| compound | symmetry | system | theory | Δz of surface Cr (positive away from the slab center) [Å] |
|---|---|---|---|---|
| Cr3Si | Pm-3n | (110) surface, ending in half a plane of Cr over Cr and Si | r2SCAN meta-GGA | 0.03 |